Computed values

Rb2YScTe4 (P2/m) / r2SCAN+rVV10 / electron band mass: 0.70 m_0
Th3Sb4 (I-43d), holes / r2SCAN + SOC (remark: The undoped crystal's own electrons and holes change the coefficient by 10 μV/K or more up to 10¹⁹ per cm³ at 300 K, up to 10²⁰ at 600 K and up to 10²⁰ at 900 K, and the second set's often at heavier doping and lower temperature too. Those values hang on the gap, and on giving electrons and holes the same relaxation time. r2SCAN usually makes a gap too narrow. HSE06 gives these bands a gap of 0.07 eV) / Seebeck coefficient α for a doping density of 1e+18/cm³ at 300 K: 61 μV/K / Seebeck coefficient α for a doping density of 1e+19/cm³ at 300 K: 273 μV/K / Seebeck coefficient α for a doping density of 1e+20/cm³ at 300 K: 167 μV/K / Seebeck coefficient α for a doping density of 1e+21/cm³ at 300 K: 53 μV/K
MgNi2Sb (Fm-3m) / r2SCAN / mean linear thermal expansion coefficient at 300 K within the full quasi-harmonic approximation (r2SCAN): 28.8 10⁻⁶/K / degree of cancellation of the positive thermal expansivity contribution by negative-γ phonon modes at T = 300 K (r2SCAN meta-GGA): 0.00 %
ScPd4Ga (C2/m) / r2SCAN / formation energy per atom: -0.73 eV atom⁻¹
ScRhSi (Pnma, #62) / r2SCAN / bulk resistivity times mean free path along the axis where the product is largest: 35.6 ×10⁻¹⁶ Ω m²
Ag6GeO4(SO4) (I41/amd) / r2SCAN + SOC (remark: The undoped crystal's own electrons and holes change the coefficient by 10 μV/K or more up to 10²⁰ per cm³ at 300 K, up to 10²⁰ at 600 K and up to 10²¹ at 900 K, and the second set's often at heavier doping and lower temperature too. Those values, of which some even have their sign reversed, hang on the gap, and on giving electrons and holes the same relaxation time. r2SCAN can close a real gap. HSE06 gives these bands a gap of 0.78 eV) / intrinsic conductivity per unit relaxation time (σ/τ) at T = 300 K: 1.2 ×10¹⁸ per Ω m s / intrinsic conductivity per unit relaxation time (σ/τ) at T = 600 K: 3.2 ×10¹⁸ per Ω m s / intrinsic conductivity per unit relaxation time (σ/τ) at T = 900 K: 5.7 ×10¹⁸ per Ω m s
Nb₄WSi₃ (I4/mcm, #140) / r2SCAN / DOS(EF) (with SOC): 0.63 per eV per atom / cohesive energy Ec including the spin-orbit interaction: 6.50 eV atom⁻¹
MnNi₇ (Fm3̄m, #225), under biaxial strain of -2.25% in the (001) plane / r2SCAN / minimum optical phonon frequency ω_min at the Γ point (imaginary modes negative): 132.9 cm^-1